At the PET-OMAD-S (machine-learned potential) level, ordered InP0.25As0.75 (space group I-42m) shows a volume of the conventional unit cell (16 atoms) of 440.1 Å³.
At the r2SCAN level, Au2 Ba3 O6 (space group Pmmm) shows a volume of the conventional unit cell (11 atoms) of 200.4 Å³.
According to r2SCAN, B1 Ca1 Lu1 O4 (space group Pnma) has a volume of the conventional unit cell (28 atoms) of 345.5 Å³.
At the PBE level, Ni (space group Fm-3m) shows a volume of the conventional unit cell (4 atoms) of 43.57 Å³ and a volume per atom of 10.89 Å³.
At the HSE06 level, Bi1 Mn2 Rh2 Sb1 (space group P-4m2) shows a volume of the conventional unit cell of 119.2 Å³ and a number of atoms in the cell of 6.
According to LDA, Ba1 Ca1 Hf2 O6 (space group P4/mmm) has a volume of the conventional unit cell of 134.9 Å³ and a number of formula units Z of 1.
According to PBE, rock-salt CsBr (space group Fm-3m) has a volume of the conventional unit cell of 401.5 Å³ and a number of atoms in the cell of 8.
According to r2SCAN, Ba1 Ge1 Sr1 Zn1 (space group Amm2) has a volume of the conventional unit cell of 260.1 Å³ and a number of atoms in the cell of 8.
At the PET-OMat-S (machine-learned potential) level, Pb5 S1 Se3 Te1 (space group R3m) shows a volume of the conventional unit cell (hexagonal axes) of 912.9 Å³, a number of atoms in the cell of 30 and a volume per atom of 30.43 Å³.
At the PET-MAD-S 1.6 (machine-learned potential) level, Cd4ZnS4Se (space group R3m) shows a volume of the conventional unit cell (hexagonal axes, 30 atoms) of 744.9 Å³ and a volume per atom of 24.83 Å³.
According to LDA, Lu1 Se8 V2 Y1 (space group I-4) has a volume of the conventional unit cell of 554.5 Å³, a number of atoms in the cell of 24 and a volume per atom of 23.10 Å³.
According to r2SCAN, Ga3 Ti1 Zr2 (space group P4/mmm) has a volume of the conventional unit cell (Z = 1) of 107.0 Å³ and a volume per atom of 17.83 Å³.